DFT results

RbLiCl2 [Cmcm] by DFT-HSE06 => cell volume V (16 atoms) 436.7 Å³
mullite-type Bi2Ga4O9 by rev-vdW-DF2 => cell volume V 398.4 Å³, number of formula units Z 2, volume per atom 13.28 Å³
TaTiSe2Te2 [P3m1] by DFT (LDA) => cell volume V 138.5 Å³, number of atoms in the cell 6
SnGeC3 [Cm] by PET-OMat-S (machine-learned potential) => cell volume V 247.4 Å³, number of atoms in the cell 20, volume per atom 12.37 Å³
zircon-type LuPO4 [I41/amd] by PET-OMAD-S (machine-learned potential) => cell volume V 281.1 Å³, number of atoms in the cell 24
GaRhF6 [R-3] by DFT-r2SCAN => cell volume V (hexagonal axes) 278.3 Å³, number of formula units Z 3, volume per atom 11.60 Å³
Sr5(AsO4)3F [P63/m] by DFT-r2SCAN => cell volume V (Z = 2) 642.6 Å³
YZrSbO6 [P312] by DFT-PBEsol => cell volume V (9 atoms) 119.2 Å³, volume per atom 13.25 Å³
Cu2HgSiSeTe3 [Cm] by DFT (LDA) => cell volume V (Z = 2) 409.9 Å³
rock-salt TiC [Fm-3m] by DFT-PBE => cell volume V (Z = 4) 81.10 Å³
MgSnF6 [R-3] by DFT-r2SCAN => cell volume V (hexagonal axes, Z = 3) 321.8 Å³
La2Lu4CuAg [I4mm] by PET-OMat-S (machine-learned potential) => cell volume V 444.1 Å³, number of formula units Z 2
Hf5CN4 [I4/m] by DFT-r2SCAN => cell volume V (Z = 2) 233.5 Å³
Li3NbO4 [I4/mmm] by DFT-PBEsol => cell volume V 141.4 Å³, number of formula units Z 2
Mn2SiGe3 [Amm2] by DFT-PBEsol (remark: not the ground state) => cell volume V 155.2 Å³, number of formula units Z 2, volume per atom 12.93 Å³
Ti5C2N3 [C2/m] by PET-MAD-S 1.6 (machine-learned potential) => cell volume V (Z = 2) 196.4 Å³
Rh2ZnGe [P4/mmm] by SevenNet-l3i5 (machine-learned potential) => cell volume V 56.16 Å³, number of formula units Z 1, volume per atom 14.04 Å³
ZrTa2 [I4/mmm] by DFT-PBEsol => cell volume V 114.9 Å³, number of formula units Z 2
alpha-cristobalite-like CO2 by PET-MAD-S 1.6 (machine-learned potential) => cell volume V (Z = 4) 89.48 Å³
HfPbSi2O8 [I-4m2] by MACE-MPA-0 (machine-learned potential) => cell volume V 278.4 Å³, number of atoms in the cell 24
Nb4O5 [P42/nmc] by DFT-r2SCAN => cell volume V 213.5 Å³, number of atoms in the cell 18
SnGe2Si9 [Cm] by PET-OMAD-S (machine-learned potential) => cell volume V (24 atoms) 514.6 Å³
KMg5InO7 [P2/m] by r²SCAN+rVV10 => cell volume V 297.4 Å³, number of formula units Z 2
NaZnCl3 [R-3] by HISS => cell volume V (hexagonal axes, 30 atoms) 665.7 Å³